First-principles data

| crystal | space group | theory | result |
|---|---|---|---|
| Pd₅TeV | P4/mmm | MACE-MPA-0 (machine-learned potential) | cell volume V (Z = 1) 119.0 Å³ |
| BaO₆RuTi | P3̄1m | r²SCAN | cell volume V (Z = 2) 265.9 Å³ |
| AsK₃S₁₁Ta₂ | Cc | r²SCAN+D3 | cell volume (Z = 4) 1653 Å³ |
| CaMgFeTe3 | P-1 | r²SCAN | volume of the unit cell (60 atoms) 1870 Å³ |
| N₂NbV | P3m1 | PBE | unit cell volume (Z = 1) 47.83 Å³; volume per atom 11.96 Å³ |
| Sc3ZnGa2 | P4/mmm | r²SCAN | volume of the unit cell (Z = 1) 111.2 Å³ |
| rock-salt HfC | Fm-3m | LDA | unit cell volume (8 atoms) 95.97 Å³; volume per atom 12.00 Å³ |
| Au₂HPd₂ | I4/mmm | r²SCAN | volume of the conventional unit cell 134.4 Å³; number of atoms in the cell 10 |